Computed values

formula  space group  functional  remark  result
C₁₄H₁₀Br₄FeS₉  P1̄, no. 2  r2SCAN+D3(BJ)  without LO-TO splitting  highest Γ-point phonon frequency 3130 cm⁻¹
B₃Cr  R3̄m, no. 166  rMS-RPBEl  -  mean atomic volume 7.5 Å³/atom